LDA gives PdCoPt3Ni3 in P-4m2 (remark: another spin order may be lower) a net magnetic moment of 4.68 μB per formula unit.
r2SCAN predicts that hexagonal TiTa4C4As in P6_3/mmc has a net magnetic moment of 0.00 μB per formula unit.
r2SCAN predicts that cubic EuThRh2H6 in Fm-3m has a net magnetic moment of 7.42 μB per formula unit.
PBE gives nickeline (NiAs) in P6_3/mmc a net magnetic moment of 0.00 μB per formula unit.
PBEsol predicts that orthorhombic Co6Pd2FeNi in Amm2 (remark: another spin order may be lower) has a net magnetic moment of 13.89 μB per formula unit.
PBEsol+SOC predicts that orthorhombic MnFe3PdPt5 in Pmm2 (remark: not the ground state) has a net magnetic moment of 14.21 μB per formula unit.
r2SCAN gives CrPd2 in Immm a net magnetic moment of 0.00 μB per formula unit.
r2SCAN predicts that Na3CdIn in P21/m has a net magnetic moment of 0.00 μB per formula unit.
r2SCAN gives monoclinic Li2Cu5Zn5 in C2/m a net magnetic moment of 0.00 μB per formula unit.
r2SCAN+rVV10 predicts that tetragonal Li2MgSnTe4 in I-4 has a net magnetic moment of 0.00 μB per formula unit.
r2SCAN predicts that monoclinic Na6Bi2Mg2HgCdO12 in P2 has a net magnetic moment of 0.00 μB per formula unit.
PBE+U gives rhombohedral Sb2MnFeO6 in R3 (remark: another spin order may be lower) a net magnetic moment of 1.0 μB per formula unit.
r2SCAN gives trigonal Fe2GaO6 in P321 a net magnetic moment of 0.00 μB per formula unit.
r2SCAN gives triclinic LiOH in P1 a net magnetic moment of 0.00 μB per formula unit.
r2SCAN+rVV10 predicts that monoclinic Li2BeGeO4 in Pc has a net magnetic moment of 0.00 μB per formula unit.
r2SCAN gives Mn3ZnN in Pm-3m (remark: other calculations of this phase find no net moment) a net magnetic moment of 10.20 μB per formula unit.
r2SCAN+rVV10 gives tetragonal LiPH2 in P-42_1m a net magnetic moment of 0.00 μB per formula unit.
r2SCAN+rVV10 predicts that tetragonal Ba2AgInTe4 in I-42m has a net magnetic moment of 0.00 μB per formula unit.
r2SCAN+U predicts that monoclinic ZnFe3O2(PO4)2 in C2 has a net magnetic moment of 0.00 μB per formula unit.
r2SCAN+U gives CsVF3 in Pm-3m a net magnetic moment of 0.00 μB per formula unit.
rev-vdW-DF2 predicts that β-HfNBr in R-3m has a net magnetic moment of 0.00 μB per formula unit.
PBE predicts that Ti4NiCu3Al4 in Pm (remark: another spin order may be lower) has a net magnetic moment of 4.15 μB per formula unit.
r2SCANh gives tetragonal ZrBe16Ge15As32 in P-4 a net magnetic moment of 0.00 μB per formula unit.
r2SCAN predicts that trigonal LaCuBeAs2 in P3m1 has a net magnetic moment of 0.00 μB per formula unit.
r2SCAN gives trigonal Mn5Al in P-3m1 a net magnetic moment of 3.6 μB per formula unit.
r2SCAN predicts that orthorhombic LiMg2InO4 in Cmmm has a net magnetic moment of 0.00 μB per formula unit.
HSE06 gives rhombohedral LuBiO3 in R3c a net magnetic moment of 0.00 μB per formula unit.
PBE+U predicts that monoclinic CrSb3Fe2O9 in C2/m has a net magnetic moment of 0.00 μB per formula unit.
PBEsol predicts that rhombohedral CaBi3Fe3TiO12 in R3 (remark: another spin order may be lower) has a net magnetic moment of 11.0 μB per formula unit.
HSE06 predicts that AgMg2AlS4 in I-42m has a net magnetic moment of 0.00 μB per formula unit.
r2SCAN+rVV10 gives chalcopyrite CuAlSe2 in I-42d a net magnetic moment of 0.00 μB per formula unit.
r2SCAN+rVV10 gives monoclinic K2ThC6 in C2/c a net magnetic moment of 0.00 μB per formula unit.